Crystal; Space group; Functional; Result
TaRh; P21/m, No. 11; PBEsol+DMFT; Sommerfeld constant 3.120 mJ/(mol K²)
WSeS (tungsten sulfide selenide); P-6m2, No. 187; r2SCAN+rVV10; "CV at 50 K 12.6 J/(mol K); CV at 100 K 34.2 J/(mol K); CV at 200 K 57.9 J/(mol K); CV at 298 K 66.3 J/(mol K); CV at 600 K 72.6 J/(mol K); CV at 1000 K 74.1 J/(mol K)"
Y3Sb2Te; P-3m1; r2SCAN+rVV10; "energy above hull (E_hull) 9 meV per atom; cohesive energy 5.02 eV per atom; DOS(EF) 0.28 per eV per atom; Sommerfeld constant without mass enhancement 4.02 mJ/(mol K²); ρ 6.00 g cm⁻³; formation energy E_f calculated with spin–orbit coupling (SOC) -1.495 eV per atom"
RuW2N3; Cm; PBEsol+DMFT; Sommerfeld constant 4.734 mJ/(mol K²)